Simulation summary

| formula | space group | method | result |
|---|---|---|---|
| HfNbZn | Amm2 | r2SCAN | Fermi-level DOS projected onto Hf 5d orbitals (per eV per Hf atom) 1.12; Fermi-level DOS projected onto Nb 4d orbitals (per eV per Nb atom) 0.98; Fermi-level DOS projected onto Zn 3d orbitals (per eV per Zn atom) 0.023 |
| Sr$_5$Ga$_2$As | I4/mcm, no. 140 | r2SCAN | Fermi-level DOS projected onto Sr 4d orbitals (per eV per Sr atom) 0.35; Fermi-level DOS projected onto Ga 4s orbitals (per eV per Ga atom) 0.011; Fermi-level DOS projected onto Ga 4p orbitals (per eV per Ga atom) 0.59; Fermi-level DOS projected onto As 4s orbitals (per eV per As atom) 0.003; Fermi-level DOS projected onto As 4p orbitals (per eV per As atom) 0.046 |
| Ni$_2$PtBi$_6$ | P$\bar{3}$1m, no. 162 | r2SCAN+rVV10 | Fermi-level DOS projected onto Ni 3d orbitals (per eV per Ni atom) 0.38; Fermi-level DOS projected onto Pt 5d orbitals (per eV per Pt atom) 0.18; Fermi-level DOS projected onto Bi 6s orbitals (per eV per Bi atom) 0.043; Fermi-level DOS projected onto Bi 6p orbitals (per eV per Bi atom) 0.40 |
| Pt$_2$Te | P6$_3$/mmc, no. 194 | r2SCAN | Fermi-level DOS projected onto Pt 5d orbitals (per eV per Pt atom) 0.37; Fermi-level DOS projected onto Te 5s orbitals (per eV per Te atom) 0.070; Fermi-level DOS projected onto Te 5p orbitals (per eV per Te atom) 0.39 |
| CuAgGa | C2/m | r2SCAN | Fermi-level DOS projected onto Cu 3d orbitals (per eV per Cu atom) 0.080; Fermi-level DOS projected onto Ag 4d orbitals (per eV per Ag atom) 0.047; Fermi-level DOS projected onto Ga 4s orbitals (per eV per Ga atom) 0.078; Fermi-level DOS projected onto Ga 4p orbitals (per eV per Ga atom) 0.36 |
| Ba$_2$CaMnN$_4$ | Pbca, no. 61 | r2SCAN | Fermi-level DOS projected onto Ba 5d orbitals (per eV per Ba atom) 0.12; Fermi-level DOS projected onto Ca 3d orbitals (per eV per Ca atom) 0.065; Fermi-level DOS projected onto Mn 3d orbitals (per eV per Mn atom) 0.98; Fermi-level DOS projected onto N 2p orbitals (per eV per N atom) 0.26 |
| Ni$_5$Si$_3$ | P6$_3$/mcm, no. 193 | r2SCAN | Fermi-level DOS projected onto Ni 3d orbitals (per eV per Ni atom) 0.39; Fermi-level DOS projected onto Si 3p orbitals (per eV per Si atom) 0.26 |
| CaLaSi$_3$ | Cmcm, no. 63 | r2SCAN | Fermi-level DOS projected onto Ca 3d orbitals (per eV per Ca atom) 0.43; Fermi-level DOS projected onto La 5d orbitals (per eV per La atom) 0.46; Fermi-level DOS projected onto La 4f orbitals (per eV per La atom) 0.17; Fermi-level DOS projected onto Si 3p orbitals (per eV per Si atom) 0.24 |
| ordered Mg$_{0.5}$Zn$_{0.5}$Hf$_2$ | P4/mmm, no. 123 | r2SCAN | Fermi-level DOS projected onto Hf 5d orbitals (per eV per Hf atom) 0.85; Fermi-level DOS projected onto Zn 3d orbitals (per eV per Zn atom) 0.019 |
| NdZnTl | P63/mmc | r2SCAN | Fermi-level DOS projected onto Nd 5d orbitals (per eV per Nd atom) 0.88; Fermi-level DOS projected onto Zn 3d orbitals (per eV per Zn atom) 0.010; Fermi-level DOS projected onto Tl 6s orbitals (per eV per Tl atom) 0.005; Fermi-level DOS projected onto Tl 6p orbitals (per eV per Tl atom) 0.22 |
| SrBiSb | Cmcm, no. 63 | r2SCAN+rVV10 | Fermi-level DOS projected onto Sr 4d orbitals (per eV per Sr atom) 0.10; Fermi-level DOS projected onto Bi 6s orbitals (per eV per Bi atom) 0.026; Fermi-level DOS projected onto Bi 6p orbitals (per eV per Bi atom) 0.33; Fermi-level DOS projected onto Sb 5s orbitals (per eV per Sb atom) 0.015; Fermi-level DOS projected onto Sb 5p orbitals (per eV per Sb atom) 0.23 |
| Tm$_3$Fe$_4$Ge$_4$ | Immm, no. 71 | r2SCAN | Fermi-level DOS projected onto Tm 5d orbitals (per eV per Tm atom) 0.47; Fermi-level DOS projected onto Fe 3d orbitals (per eV per Fe atom) 0.90; Fermi-level DOS projected onto Ge 4s orbitals (per eV per Ge atom) 0.011; Fermi-level DOS projected onto Ge 4p orbitals (per eV per Ge atom) 0.14 |